r2SCAN+rVV10 predicts that K2NaLi2Bi4 [I4/mmm] has a conventional cell volume of 500.9 Å³ and a number of formula units Z of 2. MACE-MPA-0 (machine-learned potential) gives Al3BiSb2O6 [C2/m] a unit cell volume (Z = 2) of 321.1 Å³. HISS gives TaRhRuCu [F-43m] a cell volume V (Z = 4) of 224.4 Å³. r2SCAN predicts that Mn2Fe5 [P-1] has a conventional cell volume (14 atoms) of 178.0 Å³. r2SCAN+rVV10 predicts that CsYTe₄ [P4/nbm] has a unit cell volume (12 atoms) of 441.8 Å³. PBEsol gives La₄RuZn₃ [Fmmm] a unit cell volume of 771.4 Å³ and a number of atoms in the cell of 32. PBE predicts that TaW₄Mo₃ [Cmmm] has a conventional cell volume (16 atoms) of 261.0 Å³. SevenNet-0 (machine-learned potential) predicts that chalcopyrite MgGeP₂ has a volume of the conventional unit cell (16 atoms) of 362.0 Å³. r2SCAN+rVV10 predicts that tungstenite (WS₂) [P6₃/mmc] has a volume of the unit cell of 108.8 Å³ and a number of atoms in the cell of 6. PET-OMat-S (machine-learned potential) gives Mg4PdSn [I422] a unit cell volume of 257.3 Å³ and a number of atoms in the cell of 12. AM05 gives beta-Y₂Si₂O₇ [C2/m] a volume of the conventional unit cell (Z = 2) of 285.5 Å³. PBE predicts that InAl₂AsSb₂ [Cm] has a volume of the unit cell (Z = 2) of 356.2 Å³ and a volume per atom of 29.69 Å³.